{"formula": "griceite (lithium fluoride)", "xc": "PBE", "volume of the conventional unit cell (Z = 4) [Å³]": 67.19, "volume per atom [Å³]": 8.399}
{"formula": "Np₂Rh₂Al", "sg": "P4/mbm", "xc": "PET-OMat-S (machine-learned potential)", "volume of the conventional unit cell (10 atoms) [Å³]": 198.4}
{"formula": "SrIn", "sg": "Pmma", "xc": "r2SCAN", "volume of the conventional unit cell (Z = 2) [Å³]": 132.1}
{"formula": "Li3PSe3S", "sg": "Cm", "xc": "r2SCAN", "volume of the conventional unit cell (16 atoms) [Å³]": 353.7}
{"formula": "Ca₂Pt₂In", "sg": "C2/c", "xc": "PBEsol", "volume of the conventional unit cell (Z = 4) [Å³]": 442.1}
{"formula": "BeHgGe₂As₄", "sg": "I4̄", "xc": "MACE-MPA-0 (machine-learned potential)", "volume of the conventional unit cell (16 atoms) [Å³]": 372.7, "volume per atom [Å³]": 23.29}
{"formula": "K₅SbO₅", "sg": "C2", "xc": "r2SCAN", "volume of the conventional unit cell (Z = 2) [Å³]": 419.3}
{"formula": "Ti₃CrC₄", "sg": "I4/mmm", "xc": "r2SCAN", "volume of the conventional unit cell (Z = 2) [Å³]": 156.6}